Ta<sub>4</sub>NiGa (space group No. 124) / r²SCAN / calculated band gap with spin-orbit coupling: 0.00 eV
Sc<sub>2</sub>Te<sub>2.25</sub>S<sub>0.75</sub> (space group No. 70), statistically disordered mixed crystal / HSE06 / calculated band gap with spin-orbit coupling: 0.53 eV / calculated least direct gap: 0.79 eV / calculated gap bowing: 0.80 eV / bowing with spin-orbit coupling: 0.86 eV
HfZrZn<sub>2</sub>In (space group No. 38) / r²SCAN / calculated band gap with spin-orbit coupling: 0.00 eV
CaPtIn<sub>3</sub> (space group No. 62) / r²SCAN / calculated band gap with spin-orbit coupling: 0.00 eV